r²SCAN predicts that Au₁₄CrSn (space group Amm2, no. 38) has a distance to the convex hull of 37 meV atom⁻¹, a cohesive energy of 3.42 eV/atom, a total DOS at the Fermi energy of 0.33 per eV per atom, a γ_bare of 12.3 mJ/(mol K²), a crystal density of 17.13 g/cm³ and a formation energy with SOC of -0.004 eV/atom.

r²SCAN gives Ni₉Sb₂Zr (space group P4/mmm, no. 123) a distance to the convex hull of 54 meV atom⁻¹, a cohesive energy of 4.59 eV/atom, a total DOS at the Fermi energy of 0.62 per eV per atom, a γ_bare of 17.4 mJ/(mol K²), a crystal density of 9.44 g/cm³ and a formation energy with SOC of -0.196 eV/atom.

r²SCAN gives Ba₅Mg₆Sr (space group Immm, no. 71) a distance to the convex hull of 31 meV atom⁻¹, a cohesive energy of 1.90 eV/atom, a total DOS at the Fermi energy of 0.80 per eV per atom, a γ_bare of 22.7 mJ/(mol K²) and a crystal density of 3.10 g/cm³.

r²SCAN predicts that LaRhGe2 (space group Cmcm) has a distance to the convex hull of 0.0 meV atom⁻¹, a cohesive energy of 5.21 eV/atom, a total DOS at the Fermi energy of 0.44 per eV per atom, a γ_bare of 4.16 mJ/(mol K²) and a crystal density of 7.77 g/cm³.

r2SCAN+rVV10 gives ordered Sr₁.₅Ca₀.₅Sb (space group Immm, no. 71) a distance to the convex hull of 26 meV atom⁻¹, a cohesive energy of 3.35 eV/atom, a total DOS at the Fermi energy of 0.21 per eV per atom, a γ_bare of 1.47 mJ/(mol K²), a crystal density of 4.23 g/cm³ and a formation energy with SOC of -1.079 eV/atom.

r²SCAN gives Pd₆TeZr (space group P4/mmm, no. 123) a distance to the convex hull of 57 meV atom⁻¹, a cohesive energy of 4.59 eV/atom, a total DOS at the Fermi energy of 0.52 per eV per atom, a γ_bare of 9.92 mJ/(mol K²), a crystal density of 10.82 g/cm³ and a formation energy with SOC of -0.515 eV/atom.

r²SCAN gives FeMnPt₂ (space group Cmmm, no. 65) a distance to the convex hull of 33 meV atom⁻¹, a cohesive energy of 5.33 eV/atom, a total DOS at the Fermi energy of 0.51 per eV per atom, a γ_bare of 4.76 mJ/(mol K²), a crystal density of 14.54 g/cm³ and a formation energy with SOC of -0.499 eV/atom.

r²SCAN predicts that AgPtY₂ (space group Pmc2₁, no. 26) has a distance to the convex hull of 11 meV atom⁻¹, a cohesive energy of 5.04 eV/atom, a total DOS at the Fermi energy of 0.59 per eV per atom, a γ_bare of 5.60 mJ/(mol K²), a crystal density of 8.60 g/cm³ and a formation energy with SOC of -0.829 eV/atom.

r²SCAN gives AlIr₂LaTi (space group I4̄m2, no. 119) a distance to the convex hull of 0.0 meV atom⁻¹, a cohesive energy of 6.23 eV/atom, a total DOS at the Fermi energy of 0.71 per eV per atom, a γ_bare of 8.45 mJ/(mol K²), a crystal density of 10.25 g/cm³ and a formation energy with SOC of -0.933 eV/atom.

r2SCAN+rVV10 predicts that V2WTe6 (space group C2/m) has a distance to the convex hull of 131 meV atom⁻¹, a cohesive energy of 3.97 eV/atom, a total DOS at the Fermi energy of 0.16 per eV per atom, a γ_bare of 3.33 mJ/(mol K²), a crystal density of 7.45 g/cm³ and a formation energy with SOC of -0.263 eV/atom.

r²SCAN predicts that AlMoV₂ (space group P4/mmm, no. 123) has a distance to the convex hull of 54 meV atom⁻¹, a cohesive energy of 4.86 eV/atom, a total DOS at the Fermi energy of 0.70 per eV per atom, a γ_bare of 6.56 mJ/(mol K²) and a crystal density of 6.49 g/cm³.

r²SCAN gives Ba4Sc3UO12 (space group Im-3m) a distance to the convex hull of 50 meV atom⁻¹, a cohesive energy of 6.38 eV/atom, a total DOS at the Fermi energy of 0.67 per eV per atom, a γ_bare of 31.8 mJ/(mol K²), a crystal density of 6.22 g/cm³ and a formation energy with SOC of -3.403 eV/atom.

r²SCAN predicts that AlPtSr (space group P4/nmm, no. 129) has a distance to the convex hull of 0.0 meV atom⁻¹, a cohesive energy of 4.64 eV/atom, a total DOS at the Fermi energy of 0.60 per eV per atom, a γ_bare of 4.20 mJ/(mol K²), a crystal density of 7.30 g/cm³ and a formation energy with SOC of -0.931 eV/atom.

r2SCAN+U predicts that Np₆O₁₂Pu (space group P1̄, no. 2) has a distance to the convex hull of 14 meV atom⁻¹, a total DOS at the Fermi energy of 0.47 per eV per atom, a γ_bare of 21.3 mJ/(mol K²), a crystal density of 10.48 g/cm³ and a N(EF) including spin-orbit coupling of 0.57 per eV per atom.

r²SCAN gives C₆Mn₂₁W₂ (space group Fm3̄m, no. 225) a distance to the convex hull of 102 meV atom⁻¹, a cohesive energy of 4.44 eV/atom, a total DOS at the Fermi energy of 0.41 per eV per atom, a γ_bare of 28.1 mJ/(mol K²), a crystal density of 8.69 g/cm³ and a formation energy with SOC of 0.026 eV/atom.

r²SCAN gives Sc2HfCo3 (space group P4/mmm) a distance to the convex hull of 0.0 meV atom⁻¹, a cohesive energy of 5.12 eV/atom, a total DOS at the Fermi energy of 0.35 per eV per atom, a γ_bare of 4.98 mJ/(mol K²), a crystal density of 7.88 g/cm³ and a formation energy with SOC of -0.363 eV/atom.

r²SCAN predicts that Ca3PtAl3 (space group C2/m) has a distance to the convex hull of 65 meV atom⁻¹, a cohesive energy of 3.82 eV/atom, a total DOS at the Fermi energy of 0.56 per eV per atom, a γ_bare of 9.24 mJ/(mol K²), a crystal density of 3.79 g/cm³ and a formation energy with SOC of -0.572 eV/atom.

r²SCAN gives Mn₂NbV (space group Fm3̄m, no. 225) a distance to the convex hull of 79 meV atom⁻¹, a cohesive energy of 4.44 eV/atom, a total DOS at the Fermi energy of 0.61 per eV per atom, a γ_bare of 5.76 mJ/(mol K²) and a crystal density of 7.37 g/cm³.

r²SCAN predicts that CaCu₂In₃ (space group P6/mmm, no. 191) has a distance to the convex hull of 117 meV atom⁻¹, a cohesive energy of 3.05 eV/atom, a total DOS at the Fermi energy of 0.27 per eV per atom, a γ_bare of 3.84 mJ/(mol K²) and a crystal density of 6.70 g/cm³.

r²SCAN predicts that FeRh₆Ti₅ (space group Immm, no. 71) has a distance to the convex hull of 12 meV atom⁻¹, a cohesive energy of 5.82 eV/atom, a total DOS at the Fermi energy of 0.58 per eV per atom, a γ_bare of 16.4 mJ/(mol K²) and a crystal density of 8.75 g/cm³.

r2SCAN+rVV10 gives La₃NSe₂ (space group C2/c, no. 15) a distance to the convex hull of 77 meV atom⁻¹, a cohesive energy of 5.79 eV/atom, a total DOS at the Fermi energy of 0.42 per eV per atom, a γ_bare of 6.00 mJ/(mol K²) and a crystal density of 6.61 g/cm³.

r²SCAN predicts that Ag₄Sr₂Zn₅ (space group Fmmm, no. 69) has a distance to the convex hull of 43 meV atom⁻¹, a cohesive energy of 2.24 eV/atom, a total DOS at the Fermi energy of 0.49 per eV per atom, a γ_bare of 12.5 mJ/(mol K²) and a crystal density of 6.77 g/cm³.

r²SCAN gives Ba₂BiHfO₆ (space group I4/m, no. 87) a distance to the convex hull of 63 meV atom⁻¹, a cohesive energy of 5.74 eV/atom, a total DOS at the Fermi energy of 0.25 per eV per atom, a γ_bare of 5.9 mJ/(mol K²), a crystal density of 8.07 g/cm³ and a formation energy with SOC of -2.710 eV/atom.

r²SCAN gives Al₃Mn₄ (space group C2/m, no. 12) a distance to the convex hull of 112 meV atom⁻¹, a cohesive energy of 3.56 eV/atom, a total DOS at the Fermi energy of 0.75 per eV per atom, a γ_bare of 12.39 mJ/(mol K²) and a crystal density of 4.94 g/cm³.

r²SCAN predicts that BaCuO₄Sr (space group I4mm, no. 107) has a distance to the convex hull of 72 meV atom⁻¹, a cohesive energy of 4.69 eV/atom, a total DOS at the Fermi energy of 0.22 per eV per atom, a γ_bare of 3.64 mJ/(mol K²) and a crystal density of 6.00 g/cm³.

r²SCAN predicts that Fe2GaSi (space group Pm-3m) has a distance to the convex hull of 150 meV atom⁻¹, a cohesive energy of 4.26 eV/atom, a total DOS at the Fermi energy of 0.69 per eV per atom, a γ_bare of 6.56 mJ/(mol K²) and a crystal density of 8.00 g/cm³.

r²SCAN predicts that AlCCo₂Ru (space group P4/mmm, no. 123) has a distance to the convex hull of 148 meV atom⁻¹, a cohesive energy of 5.53 eV/atom, a total DOS at the Fermi energy of 0.33 per eV per atom, a γ_bare of 3.95 mJ/(mol K²) and a crystal density of 7.71 g/cm³.

r²SCAN gives Sr4AgIn3 (space group P4/mmm) a distance to the convex hull of 39 meV atom⁻¹, a cohesive energy of 2.61 eV/atom, a total DOS at the Fermi energy of 0.55 per eV per atom, a γ_bare of 10.32 mJ/(mol K²) and a crystal density of 5.12 g/cm³.

r2SCAN+rVV10 gives Y6SiTe3Se2 (space group C2/m) a distance to the convex hull of 0.0 meV atom⁻¹, a cohesive energy of 5.35 eV/atom, a total DOS at the Fermi energy of 0.39 per eV per atom, a γ_bare of 10.9 mJ/(mol K²), a crystal density of 5.74 g/cm³ and a formation energy with SOC of -1.698 eV/atom.

r²SCAN predicts that Fe₃Sn (space group I4/mmm, no. 139) has a distance to the convex hull of 119 meV atom⁻¹, a cohesive energy of 4.20 eV/atom, a total DOS at the Fermi energy of 0.58 per eV per atom, a γ_bare of 5.48 mJ/(mol K²), a crystal density of 8.55 g/cm³ and a formation energy with SOC of 0.119 eV/atom.

r²SCAN gives Cr₆RuSi (space group Pm3̄, no. 200) a distance to the convex hull of 209 meV atom⁻¹, a cohesive energy of 3.95 eV/atom, a total DOS at the Fermi energy of 0.20 per eV per atom, a γ_bare of 3.68 mJ/(mol K²) and a crystal density of 7.29 g/cm³.

r²SCAN predicts that Ca3Co2Cu2As4 (space group P-3m1) has a distance to the convex hull of 39 meV atom⁻¹, a cohesive energy of 3.93 eV/atom, a total DOS at the Fermi energy of 0.32 per eV per atom, a γ_bare of 8.4 mJ/(mol K²) and a crystal density of 5.18 g/cm³.